Calculated properties

According to r2SCAN+rVV10, AlInAs₂(112) [zincblende (110)] on InGaAs₂(112) [zincblende (110)], lattice match 2 (remark: not checked against measurements) has a band offset VBM(AlInAs₂) − VBM(InGaAs₂) of -0.24 eV and a band offset CBM(AlInAs₂) − CBM(InGaAs₂) of 0.65 eV.
According to r2SCAN+rVV10 with HSE06 band edges, As₂Te₃(100) on orthorhombic perovskite BaTiO₃(100) has a band offset VBM(As₂Te₃) − VBM(BaTiO₃) of 2.10 eV and a band offset CBM(As₂Te₃) − CBM(BaTiO₃) of -0.75 eV.
At the r2SCAN+rVV10 with HSE06 band edges level, RuTe₂(100) on Y₂SiO₅(101̄) shows a band offset VBM(RuTe₂) − VBM(Y₂SiO₅) of 2.46 eV and a band offset CBM(RuTe₂) − CBM(Y₂SiO₅) of -3.40 eV.
According to r2SCAN+rVV10 with HSE06 band edges, GaSb(100) on Bi₂OS₂(001) has a band offset VBM(GaSb) − VBM(Bi₂OS₂) of 1.47 eV and a band offset CBM(GaSb) − CBM(Bi₂OS₂) of 1.15 eV.
At the r2SCAN+rVV10 with HSE06 band edges level, AlInP₂(100) [zincblende (110)] on CrN(100) shows a band offset VBM(AlInP₂) − VBM(CrN) of 0.101 eV and a band offset CBM(AlInP₂) − CBM(CrN) of 0.669 eV.
At the r2SCAN+rVV10 with HSE06 band edges level, ZrMo₂O₈(201̄) on Si(111), lattice match 2 shows a band offset VBM(ZrMo₂O₈) − VBM(Si) of -3.12 eV and a band offset CBM(ZrMo₂O₈) − CBM(Si) of 0.0904 eV.
At the r2SCAN+rVV10 with HSE06 band edges level, P63/mmc MoSe2(0001) on P41212 SiO2(101) shows a band offset VBM(MoSe₂) − VBM(SiO₂) of 4.25 eV and a band offset CBM(MoSe₂) − CBM(SiO₂) of -1.90 eV.
According to r2SCAN+rVV10 with HSE06 band edges, BeTe(110) on ZnSnAs₂(110) (remark: not checked against measurements) has a band offset VBM(BeTe) − VBM(ZnSnAs₂) of -0.52 eV and a band offset CBM(BeTe) − CBM(ZnSnAs₂) of 1.22 eV.